Computed values

When FeNi5Al4 (P4/mmm) is calculated with r²SCAN, the energy above the hull (EAH) is 32 meV/atom, the atomisation energy per atom is 4.76 eV per atom, the total density of states (TDOS) at E_F is 0.52 per eV per atom, the Sommerfeld constant without mass enhancement is 12.2 mJ/(mol K²) and the density ρ is 6.49 g/cm^3. We ran r2SCAN+rVV10 on aluminum magnesium oxynitride glass (Mg/(Al+Mg) = 0.1, N/(N+O) = 0.5) (remark: a learned potential made the glass) and found that its vibrational entropy at 300 K is 1.53 k_B per atom and its phonon zero-point energy is 91.5 meV/atom. In experiments on MnB2 (P6/mmm), the Sommerfeld coefficient is 2.799 mJ/(mol K²). When monoclinic MnB2 (#12) is calculated with PBEsol+DMFT, the electronic specific heat coefficient C_el/T is 5.739 mJ/(mol K²). When trigonal VMo2CrN4 (#156) is calculated with PBEsol+DMFT, the electronic specific heat coefficient C_el/T is 11.344 mJ/(mol K²). In the lab, InN (hexagonal, P63mc) shows a standard entropy of 43.5 J/(mol K) (298 K). In the lab, InN (wurtzite, P63mc) shows a linear thermal expansion coefficient of 3.8 10⁻⁶/K (298 K) and a heat capacity of 41.2 J/(mol K) (300 K). When zincblende InN is calculated with PET-OMAD-S (machine-learned potential), the directionally averaged linear coefficient of thermal expansion (CTE) at 300 K is 4.024 ppm/K, the Grüneisen parameter at 300 K is 0.753, the molar heat capacity at constant pressure and 300 K is 39.36 J/(mol K) and the S_298.15 is 46.18 J/(mol K). We ran r2SCAN+rVV10 on tetragonal Y5AlTe4 (#87) and found that its energy above the hull (EAH) is 13 meV/atom, its atomisation energy per atom is 4.91 eV per atom, its total density of states (TDOS) at E_F is 0.36 per eV per atom, its Sommerfeld constant without mass enhancement is 8.5 mJ/(mol K²), its density ρ is 5.65 g/cm^3 and its SOC-corrected formation energy is -1.360 eV per atom. Measurements on unstrained CoSi (B20, P213) find a Sommerfeld coefficient of 1.1 mJ/(mol K²). We ran PBEsol+DMFT on CsCl-type CoSi (Pm-3m) (+1.6% uniaxial strain along [001], other dimensions held) and found that its electronic specific heat coefficient C_el/T is 7.254 mJ/(mol K²). Experimentally, ThSi2 (I41/amd) has a density of 7.96 g/cm³ (tetragonal, 289 K) and a formation enthalpy of -42 kcal/mol, or -0.607 eV/atom (Cc (tetragonal, α), 298 K). When α-ThSi2 is calculated with r²SCAN, the energy above the hull (EAH) is 14 meV/atom, the atomisation energy per atom is 5.71 eV per atom, the total density of states (TDOS) at E_F is 0.68 per eV per atom, the Sommerfeld constant without mass enhancement is 4.80 mJ/(mol K²), the density ρ is 7.77 g/cm^3 and the SOC-corrected formation energy is -0.612 eV per atom. We ran r²SCAN on Hf2V3Ni (R-3m) and found that its energy above the hull (EAH) is 1 meV/atom, its atomisation energy per atom is 5.40 eV per atom, its total density of states (TDOS) at E_F is 0.89 per eV per atom, its Sommerfeld constant without mass enhancement is 12.60 mJ/(mol K²), its density ρ is 10.14 g/cm^3 and its SOC-corrected formation energy is -0.170 eV per atom. We ran r²SCAN on rhombohedral CaY2Cu2Al7 (#166) and found that its energy above the hull (EAH) is 0.0 meV/atom, its atomisation energy per atom is 4.09 eV per atom, its total density of states (TDOS) at E_F is 0.38 per eV per atom, its Sommerfeld constant without mass enhancement is 10.7 mJ/(mol K²) and its density ρ is 3.98 g/cm^3. We ran r²SCAN on monoclinic ordered Al0.25Ga0.75P0.75As0.25 (#6) and found that its lowest zone-centre optic mode frequency (negative when imaginary) is 77.58 cm^-1, its directionally averaged linear coefficient of thermal expansion (CTE) at 300 K is 5.016 ppm/K, its Grüneisen parameter at 300 K is 0.736, its molar heat capacity at constant pressure and 300 K is 43.72 J/(mol K) and its S_298.15 is 51.18 J/(mol K). We ran r²SCAN on tetragonal Co2RhPt9 (#123) and found that its energy above the hull (EAH) is 5 meV/atom, its atomisation energy per atom is 5.60 eV per atom, its total density of states (TDOS) at E_F is 0.91 per eV per atom, its Sommerfeld constant without mass enhancement is 25.7 mJ/(mol K²), its density ρ is 18.67 g/cm^3 and its SOC-corrected formation energy is -0.085 eV per atom. When thiospinel NiCo2S4 is calculated with r²SCAN, the isochoric heat capacity C_V at T = 50 K is 16.8 J/(mol K), the isochoric heat capacity C_V at T = 100 K is 65.8 J/(mol K), the isochoric heat capacity C_V at T = 200 K is 128.8 J/(mol K), the isochoric heat capacity C_V at T = 298 K is 151.2 J/(mol K), the isochoric heat capacity C_V at T = 600 K is 168.0 J/(mol K) and the isochoric heat capacity C_V at T = 1000 K is 172.2 J/(mol K). We ran r²SCAN on tetragonal Sr2InSi2 (#127) and found that its energy above the hull (EAH) is 95 meV/atom, its atomisation energy per atom is 3.50 eV per atom, its total density of states (TDOS) at E_F is 0.36 per eV per atom, its Sommerfeld constant without mass enhancement is 4.20 mJ/(mol K²) and its density ρ is 4.33 g/cm^3. We ran PET-OMAD-S (machine-learned potential) on cubic Ca2Sn (Fm-3m) and found that its lowest zone-centre optic mode frequency (negative when imaginary) is 142.2 cm^-1, its directionally averaged linear coefficient of thermal expansion (CTE) at 300 K is 15.41 ppm/K, its Grüneisen parameter at 300 K is 1.381, its molar heat capacity at constant pressure and 300 K is 73.92 J/(mol K) and its S_298.15 is 122.64 J/(mol K). When ZrTaMnRu (P4mm) is calculated with r²SCAN, the energy above the hull (EAH) is 96 meV/atom, the atomisation energy per atom is 6.12 eV per atom, the total density of states (TDOS) at E_F is 0.23 per eV per atom, the Sommerfeld constant without mass enhancement is 2.16 mJ/(mol K²), the density ρ is 11.29 g/cm^3 and the SOC-corrected formation energy is -0.335 eV per atom. We ran r²SCAN on Mo6Co7 (R-3m) and found that its isochoric heat capacity C_V at T = 50 K is 68 J/(mol K), its isochoric heat capacity C_V at T = 100 K is 187 J/(mol K), its isochoric heat capacity C_V at T = 200 K is 277 J/(mol K), its isochoric heat capacity C_V at T = 298 K is 302 J/(mol K), its isochoric heat capacity C_V at T = 600 K is 318 J/(mol K) and its isochoric heat capacity C_V at T = 1000 K is 322 J/(mol K). When rhombohedral ordered Ba2Si0.5Ge0.5 (#166) is calculated with r²SCAN, the lowest zone-centre optic mode frequency (negative when imaginary) is 49.06 cm^-1, the directionally averaged linear coefficient of thermal expansion (CTE) at 300 K is 17.27 ppm/K, the Grüneisen parameter at 300 K is 1.215, the molar heat capacity at constant pressure and 300 K is 74.85 J/(mol K) and the S_298.15 is 148.26 J/(mol K). When rhombohedral Ba2Rh6SnAs (#148) is calculated with r²SCAN, the energy above the hull (EAH) is 71 meV/atom, the atomisation energy per atom is 4.73 eV per atom, the total density of states (TDOS) at E_F is 0.98 per eV per atom, the Sommerfeld constant without mass enhancement is 23.1 mJ/(mol K²), the density ρ is 8.57 g/cm^3 and the SOC-corrected formation energy is -0.441 eV per atom. We ran PBEsol+DMFT on orthorhombic NbZr2C2 (#71) and found that its electronic specific heat coefficient C_el/T is 6.285 mJ/(mol K²). When SrNb2O6 (P21/c) is measured, the heat capacity is 170.2 J/(mol K) (298.15 K). We ran r2SCAN, harmonic, at constant volume on monoclinic SrNb2O6 (#14) and found that its harmonic heat capacity at 298 K by r2SCAN is 171.9 J/(mol K). When tetragonal PrRhIn5 (#123) is calculated with r²SCAN, the energy above the hull (EAH) is 0.0 meV/atom, the total density of states (TDOS) at E_F is 0.26 per eV per atom, the Sommerfeld constant without mass enhancement is 4.34 mJ/(mol K²) and the density ρ is 8.19 g/cm^3. We ran PBEsol+DMFT on RhNi3Cu4 (I4/mmm) (at 10 GPa) and found that its electronic specific heat coefficient C_el/T is 64.400 mJ/(mol K²). When rhombohedral AgZn2Al (#160) is calculated with r²SCAN, the energy above the hull (EAH) is 44 meV/atom, the atomisation energy per atom is 2.34 eV per atom, the total density of states (TDOS) at E_F is 0.27 per eV per atom, the Sommerfeld constant without mass enhancement is 2.52 mJ/(mol K²) and the density ρ is 7.11 g/cm^3. When SrPt3Sn2 (P6/mmm) is calculated with r²SCAN, the energy above the hull (EAH) is 125 meV/atom, the atomisation energy per atom is 4.90 eV per atom, the total density of states (TDOS) at E_F is 0.76 per eV per atom, the Sommerfeld constant without mass enhancement is 10.74 mJ/(mol K²), the density ρ is 11.83 g/cm^3 and the SOC-corrected formation energy is -0.635 eV per atom. When triclinic K2Mn(SO4)2·2H2O (#2) is calculated with r2SCAN+U, the S_vib(50 K) is 34 J/(mol K), the S_vib(100 K) is 110 J/(mol K), the S_vib(200 K) is 243 J/(mol K), the S_vib(298 K) is 348 J/(mol K), the S_vib(600 K) is 581 J/(mol K) and the S_vib(1000 K) is 787 J/(mol K). We ran r²SCAN on monoclinic La3Fe2 (#12) and found that its energy above the hull (EAH) is 214 meV/atom, its atomisation energy per atom is 4.01 eV per atom, its total density of states (TDOS) at E_F is 0.99 per eV per atom, its Sommerfeld constant without mass enhancement is 11.70 mJ/(mol K²) and its density ρ is 6.27 g/cm^3. When monoclinic AgMoO3F (#11) is calculated with r²SCAN, the S_vib(50 K) is 19.8 J/(mol K), the S_vib(100 K) is 53.4 J/(mol K), the S_vib(200 K) is 111.0 J/(mol K), the S_vib(298 K) is 155.4 J/(mol K), the S_vib(600 K) is 246.6 J/(mol K) and the S_vib(1000 K) is 319.2 J/(mol K). When RhGa2Al (Cmcm) is calculated with r²SCAN, the energy above the hull (EAH) is 69 meV/atom, the atomisation energy per atom is 4.19 eV per atom, the total density of states (TDOS) at E_F is 0.28 per eV per atom, the Sommerfeld constant without mass enhancement is 2.60 mJ/(mol K²) and the density ρ is 7.40 g/cm^3. When trigonal CrPaAsO6 (#163) is calculated with r2SCAN+U, the energy above the hull (EAH) is 339 meV/atom, the total density of states (TDOS) at E_F is 0.08 per eV per atom, the Sommerfeld constant without mass enhancement is 1.71 mJ/(mol K²), the density ρ is 7.24 g/cm^3 and the SOC-corrected formation energy is -2.344 eV per atom. When orthorhombic ScCu6Ga6 (#71) is calculated with r²SCAN, the energy above the hull (EAH) is 0.0 meV/atom, the atomisation energy per atom is 3.69 eV per atom, the total density of states (TDOS) at E_F is 0.23 per eV per atom, the Sommerfeld constant without mass enhancement is 7.2 mJ/(mol K²) and the density ρ is 7.76 g/cm^3. When tetragonal NiAu2In (#123) (in the PdAu2In lattice) is calculated with PBEsol+DMFT, the electronic specific heat coefficient C_el/T is 9.832 mJ/(mol K²).